Calculated properties

C2/m MgV2O6(10-1) on P63mc CdSe(10-10) was studied in r2SCAN+rVV10 with HSE06 band edges, where its valence band offset of MgV2O6 with respect to CdSe equals -2.65 eV and its conduction band offset of MgV2O6 with respect to CdSe equals -0.129 eV.
Within r2SCAN+rVV10 with HSE06 band edges, F-43m ZnTe(111)B on R-3c Ga2O3(0001) is found to have a valence band offset of ZnTe with respect to Ga2O3 of 2.26 eV and a conduction band offset of ZnTe with respect to Ga2O3 of -0.34 eV.
Within r2SCAN+rVV10 with HSE06 band edges, a cubic ZrO2(111)/hexagonal K3Bi(10-10) junction, coincidence cell 2 is found to have a valence band offset of ZrO2 with respect to K3Bi of -4.64 eV and a conduction band offset of ZrO2 with respect to K3Bi of 0.187 eV.
Within r2SCAN+rVV10 with HSE06 band edges, a cubic Rb2PtCl6(100)/hexagonal CdSe(10-10) junction is found to have a valence band offset of Rb2PtCl6 with respect to CdSe of -1.17 eV and a conduction band offset of Rb2PtCl6 with respect to CdSe of 0.38 eV.
Within r2SCAN+rVV10 with dielectric-dependent hybrid r2SCAN band edges, a cubic GaSb(110)/cubic InP(110) junction is found to have a valence band offset of GaSb with respect to InP of 1.11 eV.
a monoclinic Ca3V2O8(100)/tetragonal K2HgO2(110) junction was studied in r2SCAN+rVV10 with HSE06 band edges, where its valence band offset of Ca3V2O8 with respect to K2HgO2 equals -1.84 eV and its conduction band offset of Ca3V2O8 with respect to K2HgO2 equals -0.13 eV.
Within r2SCAN+rVV10 with HSE06 band edges, a rhombohedral Bi2Te2Se(0001)/rhombohedral Bi2Te2S(0001) junction is found to have a valence band offset of Bi2Te2Se with respect to Bi2Te2S of -0.0283 eV and a conduction band offset of Bi2Te2Se with respect to Bi2Te2S of 0.0344 eV.
Within r2SCAN+rVV10 with HSE06 band edges, Fm-3m SrS(100) on P-4m2 AlGaAs2(100) [zincblende (110)] is found to have a valence band offset of SrS with respect to AlGaAs2 of -1.48 eV and a conduction band offset of SrS with respect to AlGaAs2 of 0.184 eV.
Within r2SCAN+rVV10 with HSE06 band edges, a cubic ZnFe2O4(100)/monoclinic Ga2O3(100) junction is found to have a valence band offset of ZnFe2O4 with respect to Ga2O3 of 0.668 eV and a conduction band offset of ZnFe2O4 with respect to Ga2O3 of -0.612 eV.
a cubic NaI(100)/tetragonal Na4OI2(001) junction was studied in r2SCAN+rVV10 with HSE06 band edges, where its valence band offset of NaI with respect to Na4OI2 equals -0.726 eV and its conduction band offset of NaI with respect to Na4OI2 equals 0.0182 eV.
a trigonal CaMg2Bi2(0001)/cubic ZnAl2O4(100) junction was studied in r2SCAN+rVV10 with HSE06 band edges, where its valence band offset of CaMg2Bi2 with respect to ZnAl2O4 equals 4.52 eV and its conduction band offset of CaMg2Bi2 with respect to ZnAl2O4 equals -0.95 eV.
an orthorhombic BaTiO3(100)/hexagonal TlInS2(0001) junction was studied in r2SCAN+rVV10 with HSE06 band edges, where its valence band offset of BaTiO3 with respect to TlInS2 equals -3.09 eV and its conduction band offset of BaTiO3 with respect to TlInS2 equals -0.35 eV.
a cubic GaP(100)/tetragonal SmSF(001) junction was studied in r2SCAN+rVV10 with HSE06 band edges (remark: 4f levels left out), where its valence band offset of GaP with respect to SmSF equals 1.86 eV and its conduction band offset of GaP with respect to SmSF equals 2.04 eV.
Within r2SCAN+rVV10 with HSE06 band edges, I-43d Bi4Ge3O12(110) on R-3 ZnTiO3(10-14) is found to have a valence band offset of Bi4Ge3O12 with respect to ZnTiO3 of 0.44 eV.
a cubic CdSe(100)/cubic Ge(100) junction was studied in r2SCAN+rVV10 with HSE06 band edges, where its valence band offset of CdSe with respect to Ge equals -1.37 eV and its conduction band offset of CdSe with respect to Ge equals -0.653 eV. In experiments on the interface of Ge with CdSe, the valence band offset is 1.33 eV (Ge's edge is the higher) and the conduction band offset is 0.23 eV (Ge's edge is the higher, amorphous Ge on cleaved CdSe, staggered gaps, photoemission).
Within r2SCAN+rVV10 with HSE06 band edges, a rhombohedral RbSmS2(10-14)/cubic BaSnO3(110) junction (remark: 4f levels left out) is found to have a valence band offset of RbSmS2 with respect to BaSnO3 of 2.31 eV and a conduction band offset of RbSmS2 with respect to BaSnO3 of 2.82 eV.